PBEsol+DMFT run on Ta2FeIr2NiZn2 (space group No. 115) finished: electronic specific-heat coefficient γ = 10.856 mJ/(mol K²)
r²SCAN+rVV10, harmonic, at constant volume run on LiGdCuTe4 (space group No. 25) finished: harmonic heat capacity CV at 298 K (r2SCAN) = 166.6 J/(mol K)
DFT (r2SCAN) run on Cu2PdGeS4 (space group No. 121) finished: E_above_hull = 102 meV per atom, cohesion energy = 3.79 eV/atom, electronic density of states at the Fermi level N(EF) = 0.54 per eV per atom, band-structure Sommerfeld coefficient γ_band = 10.08 mJ/(mol K²), density ρ = 4.86 g/cc
r²SCAN+rVV10 run on HgV2Te4 (space group C2/m) finished: E_above_hull = 91 meV per atom, cohesion energy = 3.32 eV/atom, electronic density of states at the Fermi level N(EF) = 0.40 per eV per atom, band-structure Sommerfeld coefficient γ_band = 6.65 mJ/(mol K²), density ρ = 7.14 g/cc, formation energy E_f calculated with spin–orbit coupling (SOC) = -0.372 eV/atom
DFT (r2SCAN) run on Zn5Ga (space group No. 123) finished: E_above_hull = 51 meV per atom, cohesion energy = 1.65 eV/atom, electronic density of states at the Fermi level N(EF) = 0.25 per eV per atom, band-structure Sommerfeld coefficient γ_band = 3.54 mJ/(mol K²), density ρ = 7.40 g/cc
DFT (r2SCAN) run on CaMg2SbN (space group No. 123) finished: phonon entropy Sph(50 K) = 11.5 J/(mol K), phonon entropy Sph(100 K) = 40.0 J/(mol K), phonon entropy Sph(200 K) = 95.0 J/(mol K), phonon entropy Sph(298 K) = 136.5 J/(mol K), phonon entropy Sph(600 K) = 218.0 J/(mol K), phonon entropy Sph(1000 K) = 280.5 J/(mol K)
DFT (r2SCAN) run on Ba3Sr2Ca2 (space group No. 12) finished: E_above_hull = 16 meV per atom, cohesion energy = 1.98 eV/atom, electronic density of states at the Fermi level N(EF) = 0.33 per eV per atom, band-structure Sommerfeld coefficient γ_band = 5.53 mJ/(mol K²), density ρ = 2.77 g/cc
DFT (r2SCAN) run on Hf5In (space group No. 189) finished: E_above_hull = 35 meV per atom, cohesion energy = 5.79 eV/atom, electronic density of states at the Fermi level N(EF) = 0.59 per eV per atom, band-structure Sommerfeld coefficient γ_band = 8.28 mJ/(mol K²), density ρ = 12.64 g/cc, formation energy E_f calculated with spin–orbit coupling (SOC) = -0.089 eV/atom